Simulation summary

## CoFeGe4 (space group Cmmm)
r2SCAN+SOC results
magnetic polarization J (spin only): 0.12 T